DFT results

compound; symmetry; system; method; remark; formation energy (EF = Eg/2) [eV]
zinc beryllium sulfide (Zn4BeS5); I-4m2, #119; point defect Li_Be, defect formation energy minimized over growth conditions; r2SCAN with HSE06 band edges; further charges may be stable; -0.69